Computed values

Crystal	Symmetry	Theory	Result
tetragonal Zn5Pd4Rh	P4/mmm	PBEsol+DMFT	Sommerfeld parameter γ 6.60 mJ/(mol K²)
hexagonal Am3AlFeS7	P6_3	r2SCAN	energy above the hull (EAH) 12 meV atom⁻¹; cohesive energy 4.60 eV per atom; density of states at the Fermi energy 0.63 per eV per atom; band-structure Sommerfeld coefficient γ_band 17.9 mJ/(mol K²); D_calc 6.59 g/cm³; E_form (SOC) -1.642 eV per atom
Ta5NbN6	P-6	PBEsol+DMFT	Sommerfeld parameter γ 3.86 mJ/(mol K²)
cubic AgCa2Sb	Fm-3m	r2SCAN+rVV10	energy above the hull (EAH) 106 meV atom⁻¹; cohesive energy 3.36 eV per atom; density of states at the Fermi energy 0.04 per eV per atom; band-structure Sommerfeld coefficient γ_band 0.40 mJ/(mol K²); D_calc 4.92 g/cm³; E_form (SOC) -0.762 eV per atom
hexagonal IrCa	P6_3/mmc	r2SCAN	energy above the hull (EAH) 17 meV atom⁻¹; cohesive energy 5.05 eV per atom; density of states at the Fermi energy 0.26 per eV per atom; band-structure Sommerfeld coefficient γ_band 1.24 mJ/(mol K²); D_calc 7.96 g/cm³; E_form (SOC) -0.413 eV per atom
MnPtTeO6	P-31c	r2SCAN+U	entropy of lattice vibrations at 50 K 9.9 J/(mol K); entropy of lattice vibrations at 100 K 36.9 J/(mol K); entropy of lattice vibrations at 200 K 100.8 J/(mol K); entropy of lattice vibrations at 298 K 158.4 J/(mol K); entropy of lattice vibrations at 600 K 289.8 J/(mol K); entropy of lattice vibrations at 1000 K 398.7 J/(mol K)
Zr5N6	C2/m	r2SCAN	energy above the hull (EAH) 28 meV atom⁻¹; cohesive energy 7.03 eV per atom; density of states at the Fermi energy 0.25 per eV per atom; band-structure Sommerfeld coefficient γ_band 6.4 mJ/(mol K²); D_calc 6.33 g/cm³
TiPd4Al3	R-3m	r2SCAN	energy above the hull (EAH) 35 meV atom⁻¹; cohesive energy 4.80 eV per atom; density of states at the Fermi energy 0.50 per eV per atom; band-structure Sommerfeld coefficient γ_band 9.44 mJ/(mol K²); D_calc 7.88 g/cm³